We ran DFT-r2SCAN on TiVAl2 (P4/mmm) and found that its conventional cell volume (4 atoms) is 60.08 Å³.
We ran DFT-r2SCAN on Os$_{7}$U$_{4}$Ge$_{6}$ (Im-3m, cubic) and found that its conventional cell volume is 581.7 Å³ and its number of formula units Z is 2.
We ran DFT-r2SCAN on SnHfSr$_{2}$O$_{6}$ (Fm-3m, cubic) and found that its conventional cell volume is 546.3 Å³ and its number of atoms in the cell is 40.
We ran HSE12s on CoBa$_{3}$O$_{6}$ (C2/m, monoclinic) and found that its conventional cell volume is 315.7 Å³ and its number of atoms in the cell is 20.